{"compound": "SrPdSb2", "space_group": "Cmcm", "method": "r²SCAN+rVV10", "unscreened plasma energy of free electrons [eV]": 4.48, "least unscreened plasma energy over polarisations [eV]": 2.55, "lowest plasmon [eV]": 11.37, "plasmonic quality −ε1/ε2 at 633 nm": 0.12, "sunlight absorbed by an opaque piece [%]": 44, "daylight through a 10 nm film [%]": 41}
{"compound": "AgCuGa2Te2S2", "space_group": "C2", "method": "DFT-LDA", "volume [Å³/atom]": 23.1}
{"compound": "CdIn4As4S", "space_group": "R3m", "system": "Co substituting for In (Co(In)), 3a position (0, 0, 0.2), optimal growth conditions for forming this defect", "method": "r²SCAN+rVV10 with HSE06 band edges", "formation energy with Fermi level at valence band top (charge 0) [eV]": 1.52, "formation energy with Fermi level at valence band top (charge -1) [eV]": 1.66, "formation energy with Fermi level at valence band top (charge -2) [eV]": 3.03}
{"compound": "La3Ge6N11", "space_group": "P4bm", "method": "r2SCAN meta-GGA", "electrons per atom (filled shells, Ge 4p)": 1.2, "band centre from the valence band top (filled shells, Ge 4p) [eV]": -4.08, "electrons per atom (filled shells, N 2p)": 4.3, "band centre from the valence band top (filled shells, N 2p) [eV]": -2.37}
{"compound": "HgBe2S2Te", "space_group": "P3m1", "method": "HSE06 hybrid DFT", "calculated band gap [eV]": 0.00}
{"compound": "LaOCl(001) (matlockite structure)–TiAl(101) interface", "method": "r²SCAN+rVV10 with HSE06 band edges", "electron barrier [eV]": 1.38}
{"compound": "Y6SeO12", "space_group": "R-3", "system": "N substituting for O (N(O)), 18f site at (0.04, 0.18, 0.89)", "method": "r²SCAN with HSE06 band edges", "transition level above valence band (+1/0) [eV]": 1.34, "transition level below conduction band (+1/0) [eV]": 2.58, "transition level above valence band (0/-1) [eV]": 2.14, "transition level below conduction band (0/-1) [eV]": 1.78}
{"compound": "NiSe2O5", "space_group": "Pbcn", "method": "r²SCAN+U", "energy of formation [eV/atom]": -1.00}